Computed values

| Crystal | Symmetry | Functional | Remark | Result |
|---|---|---|---|---|
| monoclinic Mn2NbO7P | Cm, monoclinic | r2SCAN+U | - | average QTAIM atomic volume of Mn 10.8 Å3; average QTAIM atomic volume of Nb 10.4 Å3; average QTAIM atomic volume of P 2.8 Å3; average QTAIM atomic volume of O 15.1 Å3 |
| monoclinic AlZnCu | P2_1/m, monoclinic | DFT (r2SCAN) | - | absorption cross section per unit volume of a small sphere in water from 400 to 700 nm 6.4 μm²/μm³; absorption cross section per unit volume of a small sphere in water from 700 to 1350 nm 2.8 μm²/μm³ |
| cubic AgMgSrBa | F-43m, cubic | DFT (r2SCAN) | - | mean atoms-in-molecules (AIM) charge on Ba 0.97 e; mean atoms-in-molecules (AIM) charge on Sr 1.19 e; mean atoms-in-molecules (AIM) charge on Mg -0.77 e; mean atoms-in-molecules (AIM) charge on Ag -1.39 e |
| tetragonal ScSbTe | P4/nmm, tetragonal | vdW-DF-cx | - | magnetization M 0.0 μB/atom |
| Ta5GeSi2 | I4/mcm | DFT (r2SCAN) | - | CIELAB lightness L* 77; a* (CIELAB colour) 0.00; b* value 5; CIELAB chroma C* 5 |
| monoclinic C6H14O | C2/m, monoclinic | r2SCAN+rVV10 | - | hole eff. mass (b direction) 3.0 m_e; hole effective mass along [001] 5.2 m_e |
| Heusler Pd2YSb | - | r2SCAN + spin-orbit coupling | The undoped crystal's own electrons and holes change the coefficient by 10 μV/K or more up to 10²¹ per cm³ at 300 K, up to 10²¹ at 600 K and up to 10²¹ at 900 K, and the second set's often at heavier doping and lower temperature too. Those values, of which some even have their sign reversed, hang on the overlap, and on giving electrons and holes the same relaxation time. HSE06 gives these bands no gap | intrinsic charge-carrier density (ni, 300 K) 1.3e+21 per cm³; intrinsic charge-carrier density (ni, 600 K) 1.4e+21 per cm³; intrinsic charge-carrier density (ni, 900 K) 1.5e+21 per cm³ |
| monoclinic AlCd2NaSe3S | Cm, monoclinic | DFT (r2SCAN) | doubtful | hole effective mass (harmonic mean over directions) 0.751 m_e |